DFT results

According to r²SCAN, Pd5AuBi4 in I4, #79 has a plasma frequency of 4.40 eV, a rms Fermi velocity of 6.24 ×10⁵ m/s, a resistivity times mean free path of 16.9 ×10⁻¹⁶ Ω m², a lowest plasma frequency of 4.40 eV, a highest plasma frequency of 4.42 eV and a resistivity times mean free path along best axis of 16.0 ×10⁻¹⁶ Ω m².

According to r²SCAN, Pd2Cu2Zn3 in C2/m, #12 has a plasma frequency of 7.73 eV, a rms Fermi velocity of 10.8 ×10⁵ m/s, a resistivity times mean free path of 9.03 ×10⁻¹⁶ Ω m², a lowest plasma frequency of 6.78 eV, a highest plasma frequency of 8.65 eV and a resistivity times mean free path along best axis of 7.43 ×10⁻¹⁶ Ω m².

According to r²SCAN, Nb2Rh3Pd3 in Pmmm, #47 has a plasma frequency of 3.67 eV, a rms Fermi velocity of 4.13 ×10⁵ m/s, a resistivity times mean free path of 18.4 ×10⁻¹⁶ Ω m², a lowest plasma frequency of 3.33 eV, a highest plasma frequency of 3.99 eV and a resistivity times mean free path along best axis of 14.5 ×10⁻¹⁶ Ω m².

According to r²SCAN, LaNi2Ge in P63/mmc has a plasma frequency of 4.57 eV, a rms Fermi velocity of 4.79 ×10⁵ m/s, a resistivity times mean free path of 12.5 ×10⁻¹⁶ Ω m², a lowest plasma frequency of 2.75 eV, a highest plasma frequency of 5.25 eV and a resistivity times mean free path along best axis of 9.58 ×10⁻¹⁶ Ω m².

According to r²SCAN, CaPtZn3 in Cmcm, #63 has a plasma frequency of 4.94 eV, a rms Fermi velocity of 7.02 ×10⁵ m/s, a resistivity times mean free path of 15.5 ×10⁻¹⁶ Ω m², a lowest plasma frequency of 4.34 eV, a highest plasma frequency of 5.37 eV and a resistivity times mean free path along best axis of 12.9 ×10⁻¹⁶ Ω m².

According to r²SCAN, Ca4CuIn12 in Im-3m, #229 has a plasma frequency of 5.24 eV, a rms Fermi velocity of 7.71 ×10⁵ m/s and a resistivity times mean free path of 14.6 ×10⁻¹⁶ Ω m².

At the r²SCAN+rVV10 level, Y8MgS4 in I4/m, #87 shows a plasma frequency of 2.00 eV, a rms Fermi velocity of 2.54 ×10⁵ m/s, a resistivity times mean free path of 33.1 ×10⁻¹⁶ Ω m², a lowest plasma frequency of 1.95 eV, a highest plasma frequency of 2.10 eV and a resistivity times mean free path along best axis of 32.5 ×10⁻¹⁶ Ω m².

At the r²SCAN+rVV10 level, K3LiU2Te6 in C2/m, #12 shows a plasma frequency of 0.38 eV, a rms Fermi velocity of 1.09 ×10⁵ m/s, a resistivity times mean free path of 406 ×10⁻¹⁶ Ω m², a lowest plasma frequency of 0.05 eV, a highest plasma frequency of 0.50 eV and a resistivity times mean free path along best axis of 241 ×10⁻¹⁶ Ω m².

At the r²SCAN level, Mg5Pd2In5 in C2/m, #12 shows a plasma frequency of 5.85 eV, a rms Fermi velocity of 9.09 ×10⁵ m/s, a resistivity times mean free path of 13.8 ×10⁻¹⁶ Ω m², a lowest plasma frequency of 4.59 eV, a highest plasma frequency of 6.50 eV and a resistivity times mean free path along best axis of 11.8 ×10⁻¹⁶ Ω m².

At the r²SCAN level, Y2Rh4Zn2B in I4/mmm, #139 shows a plasma frequency of 4.11 eV, a rms Fermi velocity of 4.77 ×10⁵ m/s, a resistivity times mean free path of 15.2 ×10⁻¹⁶ Ω m², a lowest plasma frequency of 3.96 eV, a highest plasma frequency of 4.18 eV and a resistivity times mean free path along best axis of 15.2 ×10⁻¹⁶ Ω m².

At the r²SCAN+rVV10 level, Ca3Ir in Cmcm shows a plasma frequency of 3.15 eV, a rms Fermi velocity of 4.41 ×10⁵ m/s, a resistivity times mean free path of 22.6 ×10⁻¹⁶ Ω m², a lowest plasma frequency of 2.93 eV, a highest plasma frequency of 3.52 eV and a resistivity times mean free path along best axis of 18.0 ×10⁻¹⁶ Ω m².

According to r²SCAN, hexagonal MnNiGe has a plasma frequency of 3.35 eV, a rms Fermi velocity of 4.31 ×10⁵ m/s, a resistivity times mean free path of 20.1 ×10⁻¹⁶ Ω m², a lowest plasma frequency of 2.84 eV, a highest plasma frequency of 4.19 eV and a resistivity times mean free path along best axis of 13.7 ×10⁻¹⁶ Ω m².

According to r²SCAN, Sc3Si2 in P4/mbm has a plasma frequency of 2.62 eV, a rms Fermi velocity of 2.61 ×10⁵ m/s, a resistivity times mean free path of 20.5 ×10⁻¹⁶ Ω m², a lowest plasma frequency of 2.27 eV, a highest plasma frequency of 2.79 eV and a resistivity times mean free path along best axis of 18.5 ×10⁻¹⁶ Ω m².

At the r²SCAN level, Ta6PtIn in Pm-3 shows a plasma frequency of 3.40 eV, a rms Fermi velocity of 2.44 ×10⁵ m/s and a resistivity times mean free path of 12.4 ×10⁻¹⁶ Ω m².

According to r²SCAN, LaRhIrGe2 in I-4m2, #119 has a plasma frequency of 4.03 eV, a rms Fermi velocity of 5.89 ×10⁵ m/s, a resistivity times mean free path of 18.7 ×10⁻¹⁶ Ω m², a lowest plasma frequency of 3.05 eV, a highest plasma frequency of 5.49 eV and a resistivity times mean free path along best axis of 10.7 ×10⁻¹⁶ Ω m².

At the r²SCAN level, ordered Ti3Ga1.5Al0.5 in P21/m, #11 shows a plasma frequency of 1.39 eV, a rms Fermi velocity of 1.57 ×10⁵ m/s, a resistivity times mean free path of 43.2 ×10⁻¹⁶ Ω m², a lowest plasma frequency of 1.28 eV, a highest plasma frequency of 1.47 eV and a resistivity times mean free path along best axis of 39.1 ×10⁻¹⁶ Ω m².

According to r²SCAN+U, CuMn3Fe8O16 in R3m, #160 has a plasma frequency of 0.56 eV, a rms Fermi velocity of 0.98 ×10⁵ m/s, a resistivity times mean free path of 178 ×10⁻¹⁶ Ω m², a lowest plasma frequency of 0.07 eV, a highest plasma frequency of 0.69 eV and a resistivity times mean free path along best axis of 120 ×10⁻¹⁶ Ω m².

According to r²SCAN+rVV10, GaZr2Te4 in P2/m, #10 has a plasma frequency of 2.83 eV, a rms Fermi velocity of 4.87 ×10⁵ m/s, a resistivity times mean free path of 31.0 ×10⁻¹⁶ Ω m², a lowest plasma frequency of 1.65 eV, a highest plasma frequency of 3.33 eV and a resistivity times mean free path along best axis of 22.3 ×10⁻¹⁶ Ω m².

According to r²SCAN, Zr6C3ON2 in C2/m, #12 has a plasma frequency of 4.86 eV, a rms Fermi velocity of 6.80 ×10⁵ m/s, a resistivity times mean free path of 14.9 ×10⁻¹⁶ Ω m², a lowest plasma frequency of 4.18 eV, a highest plasma frequency of 5.68 eV and a resistivity times mean free path along best axis of 11.4 ×10⁻¹⁶ Ω m².

According to r²SCAN, Pd3RhTe2 in Ibam, #72 has a plasma frequency of 3.83 eV, a rms Fermi velocity of 3.94 ×10⁵ m/s, a resistivity times mean free path of 14.5 ×10⁻¹⁶ Ω m², a lowest plasma frequency of 3.18 eV, a highest plasma frequency of 4.30 eV and a resistivity times mean free path along best axis of 12.1 ×10⁻¹⁶ Ω m².

At the r²SCAN level, YSn5 in Pmmn, #59 shows a plasma frequency of 4.82 eV, a rms Fermi velocity of 7.07 ×10⁵ m/s, a resistivity times mean free path of 16.3 ×10⁻¹⁶ Ω m², a lowest plasma frequency of 4.03 eV, a highest plasma frequency of 5.17 eV and a resistivity times mean free path along best axis of 13.3 ×10⁻¹⁶ Ω m².

At the r²SCAN level, TmB2C2 in P4/mbm, #127 shows a plasma frequency of 5.27 eV, a rms Fermi velocity of 7.88 ×10⁵ m/s, a resistivity times mean free path of 15.2 ×10⁻¹⁶ Ω m², a lowest plasma frequency of 5.11 eV, a highest plasma frequency of 5.36 eV and a resistivity times mean free path along best axis of 14.6 ×10⁻¹⁶ Ω m².

At the r²SCAN level, Sc14MgZr in Amm2, #38 shows a plasma frequency of 0.96 eV, a rms Fermi velocity of 1.03 ×10⁵ m/s, a resistivity times mean free path of 59.6 ×10⁻¹⁶ Ω m², a lowest plasma frequency of 0.89 eV, a highest plasma frequency of 1.04 eV and a resistivity times mean free path along best axis of 50.4 ×10⁻¹⁶ Ω m².

According to r²SCAN, Fe4PtAl5 in P4/mmm, #123 has a plasma frequency of 3.41 eV, a rms Fermi velocity of 3.56 ×10⁵ m/s, a resistivity times mean free path of 16.4 ×10⁻¹⁶ Ω m², a lowest plasma frequency of 2.07 eV, a highest plasma frequency of 3.91 eV and a resistivity times mean free path along best axis of 12.3 ×10⁻¹⁶ Ω m².

According to r²SCAN, La2Pd3CuAs4 in P-4m2, #115 has a plasma frequency of 3.51 eV, a rms Fermi velocity of 5.39 ×10⁵ m/s, a resistivity times mean free path of 23.1 ×10⁻¹⁶ Ω m², a lowest plasma frequency of 2.54 eV, a highest plasma frequency of 3.90 eV and a resistivity times mean free path along best axis of 18.8 ×10⁻¹⁶ Ω m².

According to r²SCAN, Ti3TaMn2 in P4/mmm, #123 has a plasma frequency of 4.79 eV, a rms Fermi velocity of 3.79 ×10⁵ m/s, a resistivity times mean free path of 8.73 ×10⁻¹⁶ Ω m², a lowest plasma frequency of 2.95 eV, a highest plasma frequency of 5.48 eV and a resistivity times mean free path along best axis of 6.70 ×10⁻¹⁶ Ω m².

According to r²SCAN, CaCu4As3 in P4/mmm, #123 has a plasma frequency of 3.88 eV, a rms Fermi velocity of 6.16 ×10⁵ m/s, a resistivity times mean free path of 21.1 ×10⁻¹⁶ Ω m², a lowest plasma frequency of 3.84 eV, a highest plasma frequency of 3.98 eV and a resistivity times mean free path along best axis of 19.8 ×10⁻¹⁶ Ω m².

According to r²SCAN, ordered Ti2Se2.5S0.5 in C2/m, #12 has a plasma frequency of 2.37 eV, a rms Fermi velocity of 3.28 ×10⁵ m/s, a resistivity times mean free path of 30.7 ×10⁻¹⁶ Ω m², a lowest plasma frequency of 1.26 eV, a highest plasma frequency of 3.34 eV and a resistivity times mean free path along best axis of 16.4 ×10⁻¹⁶ Ω m².

At the r²SCAN level, Zn12Sn in I4/mmm, #139 shows a plasma frequency of 6.93 eV, a rms Fermi velocity of 10.6 ×10⁵ m/s, a resistivity times mean free path of 11.4 ×10⁻¹⁶ Ω m², a lowest plasma frequency of 6.73 eV, a highest plasma frequency of 7.33 eV and a resistivity times mean free path along best axis of 10.8 ×10⁻¹⁶ Ω m².

According to r²SCAN, Ba2Ni in P42/mnm, #136 has a plasma frequency of 2.01 eV, a rms Fermi velocity of 4.10 ×10⁵ m/s, a resistivity times mean free path of 51.1 ×10⁻¹⁶ Ω m², a lowest plasma frequency of 1.94 eV, a highest plasma frequency of 2.05 eV and a resistivity times mean free path along best axis of 49.1 ×10⁻¹⁶ Ω m².

At the r²SCAN level, ZnGa2Sn2 in P4/mbm, #127 shows a plasma frequency of 7.06 eV, a rms Fermi velocity of 10.6 ×10⁵ m/s, a resistivity times mean free path of 11.1 ×10⁻¹⁶ Ω m², a lowest plasma frequency of 6.85 eV, a highest plasma frequency of 7.47 eV and a resistivity times mean free path along best axis of 9.60 ×10⁻¹⁶ Ω m².

At the r²SCAN level, Ti5Ru4Cu in P4/mmm, #123 shows a plasma frequency of 3.59 eV, a rms Fermi velocity of 3.79 ×10⁵ m/s, a resistivity times mean free path of 16.7 ×10⁻¹⁶ Ω m², a lowest plasma frequency of 2.88 eV, a highest plasma frequency of 3.90 eV and a resistivity times mean free path along best axis of 14.5 ×10⁻¹⁶ Ω m².